First-principles data

| crystal | symmetry | method | average self-force constant of Pu [N/m] | average self-force constant of C [N/m] | average self-force constant of N [N/m] |
|---|---|---|---|---|---|
| monoclinic Pu2(CN2)3 | C2/m | r2SCAN | 176 | 853 | 479 |